DFT results

1. W₂STe₃ (space group Pm, no. 6): rev-vdW-DF2 conventional cell volume 297.0 Å³, number of formula units Z 2
2. wolframite-type ScNbO4 (space group P2/c): DFT (r2SCAN) conventional cell volume 139.7 Å³, number of formula units Z 2, volume per atom 11.64 Å³
3. Mg4SnS4Te (space group R3m): DFT (r2SCAN) conventional cell volume (hexagonal axes) 617.3 Å³, number of formula units Z 3
4. NiIrSn (space group P6₃/mmc, no. 194): DFT (r2SCAN) conventional cell volume (Z = 2) 88.08 Å³
5. Sr₂PI (space group R-3m, no. 166): DFT-PBEsol conventional cell volume (hexagonal axes) 401.2 Å³, number of atoms in the cell 12, volume per atom 33.43 Å³
6. Y6Au4AlGa (space group I4/mmm): PET-MAD-S 1.6 (machine-learned potential) conventional cell volume 556.4 Å³, number of formula units Z 2, volume per atom 23.18 Å³
7. RbKP3 (space group Fmmm): r²SCAN+rVV10 conventional cell volume (Z = 8) 1188 Å³, volume per atom 29.70 Å³
8. MoNi₂Zn (space group P4/mmm, no. 123): DFT-PBEsol conventional cell volume 48.39 Å³, number of atoms in the cell 4
9. YLu₂Cd₃ (space group P-3m1, no. 164): PET-OMat-S (machine-learned potential) conventional cell volume 151.8 Å³, number of formula units Z 1
10. Mn₃CoGa₄ (space group P4/mmm, no. 123): DFT-PBEsol conventional cell volume 100.9 Å³, number of atoms in the cell 8
11. MgCuAs (space group P4/nmm): DFT-PBEsol conventional cell volume (Z = 2) 97.38 Å³
12. γ-Nb4N3 (space group I4/mmm): DFT (r2SCAN) conventional cell volume 166.5 Å³, number of formula units Z 2
13. La₂YLuO₆ (space group P3m1, no. 156): DFT-PBE conventional cell volume (Z = 1) 148.8 Å³, volume per atom 14.88 Å³
14. BaAuGa (space group P2₁3, no. 198): DFT (r2SCAN) conventional cell volume 338.5 Å³, number of atoms in the cell 12, volume per atom 28.21 Å³
15. BaTa8O14 (space group Pbam): DFT (r2SCAN) conventional cell volume (Z = 2) 572.7 Å³
16. BeCdSn2As4 (space group I-4): DFT (r2SCAN) conventional cell volume 402.1 Å³, number of formula units Z 2